{"formula": "KCs2Sb", "sg": "P63/mmc", "xc": "r2SCAN+rVV10", "convex hull distance ΔE_hull [meV/atom]": 13, "cohesive energy E_c [eV per atom]": 1.89, "density [g cm⁻³]": 3.60, "formation energy E_f calculated with spin–orbit coupling (SOC) [eV per atom]": -0.576}
{"formula": "ScHfGe4", "sg": "Amm2", "xc": "DFT-r2SCAN", "Ge–Ge nearest-neighbor distance [Å]": 2.54, "shortest Hf–Ge bond length [Å]": 2.77, "shortest Sc–Ge bond length [Å]": 2.78}
{"formula": "Zn (0001)/ML WSi2N4", "xc": "r2SCAN+rVV10", "unrelaxed work of separation W_sep [J/m²]": 0.363, "vertical separation d_z at the interface [Å]": 3.41, "work function Φ of the contact [eV]": 4.18, "vacuum level (VL) shift due to the added sheet [eV]": -0.358}
{"formula": "Pt3FeCe2Si4", "sg": "P-4m2", "xc": "DFT-r2SCAN", "enthalpy of formation [eV per atom]": -1.03}